When Li5GaO4 (Pbca) (at 300 K) is calculated with r2SCAN, the median free path (heat carriers) is 47 nm, the median speed (heat carriers) is 3.9 km/s and the median lifetime (heat carriers) is 9.4 ps. When kesterite Ag$_2$ZnSiSe$_4$ (at 300 K) is calculated with r2SCAN, the median free path (heat carriers) is 4.7 nm, the median speed (heat carriers) is 1.3 km/s and the median lifetime (heat carriers) is 4.1 ps. When olivine-type LiInSiO$_4$ (at 300 K) is calculated with r2SCAN, the median free path (heat carriers) is 24 nm, the median speed (heat carriers) is 3.4 km/s and the median lifetime (heat carriers) is 7.6 ps. When L-SbOF (Pnma, orthorhombic) (at 300 K) is calculated with r²SCAN+rVV10, the median free path (heat carriers) is 5.5 nm, the median speed (heat carriers) is 2.2 km/s and the median lifetime (heat carriers) is 2.4 ps. When rhombohedral IrSe$_2$F (R3m, rhombohedral) (at 300 K) is calculated with r²SCAN+rVV10, the median free path (heat carriers) is 63 nm, the median speed (heat carriers) is 2.6 km/s and the median lifetime (heat carriers) is 20 ps. We ran r²SCAN+rVV10 on monoclinic TaSe$_3$ (P2$_1$/m, monoclinic) (at 600 K) and found that its median free path (heat carriers) is 30 nm, its median speed (heat carriers) is 2.1 km/s and its median lifetime (heat carriers) is 14 ps. We ran r2SCAN on VO2F (Cc) (at 600 K) and found that its median free path (heat carriers) is 2.0 nm, its median speed (heat carriers) is 3.2 km/s and its median lifetime (heat carriers) is 0.71 ps. When trigonal BaMoSbO$_6$ (P312, trigonal) (at 300 K) is calculated with r²SCAN+U, the median free path (heat carriers) is 14 nm, the median speed (heat carriers) is 2.5 km/s and the median lifetime (heat carriers) is 6.4 ps. We ran r2SCAN on δ′-Ti2N (I41/amd) (at 600 K) and found that its median free path (heat carriers) is 53 nm, its median speed (heat carriers) is 4.2 km/s and its median lifetime (heat carriers) is 11 ps. We ran r2SCAN on hexagonal-diamond Ge (P63/mmc) (at 600 K) and found that its median free path (heat carriers) is 91 nm, its median speed (heat carriers) is 2.8 km/s and its median lifetime (heat carriers) is 32 ps. When ordered Ba0.5Ca0.5O (Pnma) (calculated at 600 K) is calculated with r2SCAN, the median free path (heat carriers) is 9.1 nm, the median speed (heat carriers) is 2.5 km/s and the median lifetime (heat carriers) is 3.3 ps. When trigonal InGeO$_3$ (P$\bar{3}$1m, trigonal) (at 300 K) is calculated with r2SCAN, the median free path (heat carriers) is 210 nm, the median speed (heat carriers) is 3.1 km/s and the median lifetime (heat carriers) is 64 ps. When triclinic MgMnB$_2$O$_5$ (P$\bar{1}$, triclinic) (at 600 K) is calculated with r²SCAN+U, the median free path (heat carriers) is 9.3 nm, the median speed (heat carriers) is 3.6 km/s and the median lifetime (heat carriers) is 2.2 ps. When monoclinic CsAs$_3$O$_8$ (C2/c, monoclinic) (at 300 K) is calculated with r2SCAN, the median free path (heat carriers) is 8.0 nm, the median speed (heat carriers) is 2.1 km/s and the median lifetime (heat carriers) is 5.4 ps. We ran r2SCAN on cubic InAl$_3$As$_4$ (P$\bar{4}$3m, cubic) (at 300 K) and found that its median free path (heat carriers) is 280 nm, its median speed (heat carriers) is 2.5 km/s and its median lifetime (heat carriers) is 110 ps. We ran r2SCAN on SrBiO2I (Cmcm) (at 600 K) and found that its median free path (heat carriers) is 7.2 nm, its median speed (heat carriers) is 1.8 km/s and its median lifetime (heat carriers) is 4.8 ps. We ran r²SCAN+rVV10 on orthorhombic Ba$_3$GaS$_4$Br (Pnma, orthorhombic) (at 300 K) and found that its median free path (heat carriers) is 17 nm, its median speed (heat carriers) is 2.0 km/s and its median lifetime (heat carriers) is 7.1 ps. When BaYInO4 (P21/c) (at 600 K) is calculated with r2SCAN, the median free path (heat carriers) is 26 nm, the median speed (heat carriers) is 2.7 km/s and the median lifetime (heat carriers) is 8.5 ps. We ran r²SCAN+U on monoclinic Ba$_2$Ni$_3$F$_{10}$ (C2/m, monoclinic) (at 300 K) and found that its median free path (heat carriers) is 12 nm, its median speed (heat carriers) is 2.3 km/s and its median lifetime (heat carriers) is 5.0 ps. We ran r2SCAN on Cu3Zn(OH)6Cl2 (R-3m) (at 300 K) and found that its median free path (heat carriers) is 34 nm and its median speed (heat carriers) is 2.9 km/s. When rhombohedral CuScTe$_2$ (R3m, rhombohedral) (at 300 K) is calculated with r²SCAN+rVV10, the median free path (heat carriers) is 53 nm, the median speed (heat carriers) is 1.9 km/s and the median lifetime (heat carriers) is 25 ps. When rhombohedral RbTmO$_2$ (R$\bar{3}$m, rhombohedral) (at 300 K) is calculated with r2SCAN, the median free path (heat carriers) is 21 nm, the median speed (heat carriers) is 2.4 km/s and the median lifetime (heat carriers) is 9.4 ps. When monoclinic K$_3$PuO$_4$(OH)$_2$·2H$_2$O (P2$_1$/c, monoclinic) (at 300 K) is calculated with r2SCAN, the median free path (heat carriers) is 8.6 nm and the median speed (heat carriers) is 1.8 km/s. When cubic YOF (F$\bar{4}$3m, cubic) (at 600 K) is calculated with r2SCAN, the median free path (heat carriers) is 9.0 nm, the median speed (heat carriers) is 3.8 km/s and the median lifetime (heat carriers) is 2.1 ps. We ran r2SCAN on monoclinic CaTeO$_3$ (P2$_1$, monoclinic) (at 300 K) and found that its median free path (heat carriers) is 25 nm, its median speed (heat carriers) is 2.0 km/s and its median lifetime (heat carriers) is 12 ps. We ran r2SCAN on alpha-P$_3$N$_5$ (C2/c, monoclinic) (at 300 K) and found that its median free path (heat carriers) is 10 nm, its median speed (heat carriers) is 4.6 km/s and its median lifetime (heat carriers) is 2.5 ps. When tetragonal Hf$_2$RuPdSb$_2$ (I$\bar{4}$2d, tetragonal) (at 600 K) is calculated with r2SCAN, the median free path (heat carriers) is 33 nm, the median speed (heat carriers) is 2.4 km/s and the median lifetime (heat carriers) is 11 ps. We ran r2SCAN on orthorhombic Mg$_2$(SeO$_3$)F$_2$ (Pnma, orthorhombic) (at 600 K) and found that its median free path (heat carriers) is 13 nm, its median speed (heat carriers) is 3.2 km/s and its median lifetime (heat carriers) is 3.5 ps. When AgZnInSe3 (Cm) (at 300 K) is calculated with r²SCAN+rVV10, the median free path (heat carriers) is 15 nm, the median speed (heat carriers) is 1.6 km/s and the median lifetime (heat carriers) is 9.4 ps. When orthorhombic CsGdZnTe$_3$ (Cmcm, orthorhombic) (at 300 K) is calculated with r²SCAN+rVV10, the median free path (heat carriers) is 14 nm, the median speed (heat carriers) is 1.3 km/s and the median lifetime (heat carriers) is 11 ps. We ran r2SCAN on orthorhombic Rb$_2$Pd$_3$S$_4$ (Fmmm, orthorhombic) (at 300 K) and found that its median free path (heat carriers) is 8.9 nm, its median speed (heat carriers) is 1.7 km/s and its median lifetime (heat carriers) is 5.5 ps. We ran r2SCAN on tetragonal Ba$_3$Hf$_2$O$_7$ (I4/mmm, tetragonal) (at 600 K) and found that its median free path (heat carriers) is 6.8 nm, its median speed (heat carriers) is 2.7 km/s and its median lifetime (heat carriers) is 3.1 ps.